Calculations on trigonal Cr<sub>2</sub>TaWN<sub>4</sub> in P3 with DFT-PBEsol (remark: another spin order may be lower) yield a magnetic moment per formula unit of 1.73 μB.
With r²SCAN+U, we obtain for rhombohedral Ce<sub>3</sub>NpO<sub>8</sub> in R-3m a magnetic moment per formula unit of 3.0 μB.
Calculations on CoNiPt2 in I4/mmm with DFT-PBEsol yield a magnetic moment per formula unit of 3.25 μB.
With DFT-PBEsol, we obtain for rhombohedral VMoF<sub>6</sub> in R-3 a magnetic moment per formula unit of 5.00 μB.
Calculations on monoclinic VCdI<sub>4</sub> in C2/m with revTPSS (remark: other calculations of this phase find no net moment) yield a magnetic moment per formula unit of 3.0 μB.
With DFT (r2SCAN), we obtain for Mg2V3O8 in C2/m (remark: other calculations of this phase find no net moment) a magnetic moment per formula unit of 1.00 μB.
With DFT-PBEsol, we obtain for ReS₂Te₂V in P6̄m2 (remark: another spin order may be lower) a magnetic moment per formula unit of 0.81 μB.
With DFT (r2SCAN), we obtain for monoclinic LiCa<sub>4</sub>F<sub>10</sub> in C2/m a magnetic moment per formula unit of 1.00 μB.
With r²SCAN+rVV10, we obtain for monoclinic CsLu<sub>6</sub>SbS<sub>11</sub> in Pm a magnetic moment per formula unit of 0.00 μB.
With DFT (r2SCAN), we obtain for Mn2Ga3 in P4/m a magnetic moment per formula unit of 0.00 μB.
With DFT-PBE, we obtain for Heusler YbAu<sub>2</sub>In a magnetic moment per formula unit of 0.00 μB.
Calculations on orthorhombic SrSbO<sub>2</sub>I in Cmcm with r²SCAN+rVV10 yield a magnetic moment per formula unit of 0.00 μB.
Calculations on trigonal MgCu<sub>2</sub>Zn<sub>3</sub>O<sub>6</sub> in P31m with DFT (r2SCAN) (remark: another spin order may be lower) yield a magnetic moment per formula unit of 2.00 μB.
With BEEF-vdW, we obtain for tetragonal Sc<sub>5</sub>MnCu<sub>4</sub> in P4/mmm (remark: other calculations of this phase find no net moment) a magnetic moment per formula unit of 2.69 μB.
Calculations on tetragonal Co<sub>3</sub>NiGa<sub>4</sub>Ge<sub>4</sub> in I-42m with hybrid DFT (HSE06) (remark: not the ground state) yield a magnetic moment per formula unit of 3.16 μB.
Calculations on rhombohedral ZnFe<sub>4</sub>GaO<sub>8</sub> in R3m with r²SCAN+U yield a magnetic moment per formula unit of 0.00 μB.
With vdW-DF3-opt2, we obtain for Ta2B2As in R-3m a magnetic moment per formula unit of 0.00 μB.
With optB86b-vdW, we obtain for monoclinic AsTeSe<sub>4</sub> in C2/m a magnetic moment per formula unit of 0.00 μB.
Calculations on trigonal Zn<sub>4</sub>PF<sub>5</sub> in P31m with r²SCAN+rVV10 yield a magnetic moment per formula unit of 0.00 μB.
With DFT (r2SCAN), we obtain for Cs2NaCeF6 in Fm-3m a magnetic moment per formula unit of 1.0 μB.
Calculations on trigonal K<sub>3</sub>NaCu<sub>4</sub>Se<sub>4</sub> in P-3m1 with optB86b-vdW yield a magnetic moment per formula unit of 0.00 μB.
With DFT (r2SCAN), we obtain for Cu2InAlSe2S2 in P1 a magnetic moment per formula unit of 0.00 μB.
With hybrid DFT (HSE06), we obtain for tetragonal La<sub>2</sub>MnO<sub>4</sub> in I4/mmm a magnetic moment per formula unit of 4.60 μB.
With r²SCAN+rVV10, we obtain for VPdCuP2 in P-4m2 a magnetic moment per formula unit of 0.00 μB.